Computed values

r2SCAN+rVV10 with HSE06 band edges predicts that the v_Sb defect in AlCdSbTe (space group No. 160) (at the allowed chemical potentials that minimize its formation energy) (remark: further charges may be stable) has a defect formation energy E^f for a mid-gap Fermi level of 2.58 eV.
r2SCAN with HSE06 band edges gives N on Sn's site in Ca2Sn (space group Pnma) (in the growth that favours it most) a defect formation energy E^f for a mid-gap Fermi level of 1.69 eV.
r2SCAN+rVV10 with HSE06 band edges predicts that interstitial H in WOF4 (space group I4) (in the growth that favours it most) (remark: further charges may be stable) has a defect formation energy E^f for a mid-gap Fermi level of -0.07 eV.
r2SCAN+rVV10 with HSE06 band edges gives the Sr_Ag defect in AgNbRb2S4 (space group No. 70) (at the allowed chemical potentials that minimize its formation energy) (remark: further charges may be stable) a defect formation energy E^f for a mid-gap Fermi level of 2.34 eV.